Task: estimate the r²SCAN+rVV10 result for RbAu2PS4 in I222.
Answer: cell volume (Z = 2) 402.1 Å³ and volume per atom 25.13 Å³